Crystal; Symmetry; Method; Remark; Magnetic moment [μB per formula unit]
monoclinic MnFe3Pt5; Cm; r2SCAN meta-GGA; -; 15.02
YAgO2; P21/c; r2SCAN meta-GGA; -; 0.00
CuInSnS4 thiospinel; Imma; r2SCAN+rVV10; -; 0.00
trigonal Sr2GeMnO6; P-3m1; BLYP; not the ground state; 3.00
LaRhCu; Imma; r2SCAN meta-GGA; -; 0.00
tetragonal Co4Ni15Ir; P4/mmm; r2SCAN meta-GGA; -; 19.81
tetragonal Sr5Tl4I2; I4/mmm; r2SCAN+rVV10; -; 0.00
CsAl(PO4)F; P3; HSEsol; -; 0.00
orthorhombic FeIn; Cmmm; r2SCAN+rVV10; another spin order may be lower; 2.41
tetragonal molybdenum dioxide; I4/m; r2SCAN+U; the magnetic order is undecided; 0.00
hexagonal Nd5Co21B4; P6/mmm; r2SCAN meta-GGA; "4f moments left out; the magnetic order is undecided"; 25.5
bowieite (rhodium(III) sulfide); -; r2SCAN meta-GGA; -; 0.00
Pu2P3N7; P21212; r2SCAN meta-GGA; -; 10.00
hexagonal LiBaSb; P6_3/mmc; DFT (PBE); -; 0.00
monoclinic Ba35GdGe16O4; Pm; r2SCAN meta-GGA; -; 0.00
FeMo; Pm-3m; r2SCAN meta-GGA; another spin order may be lower; 2.14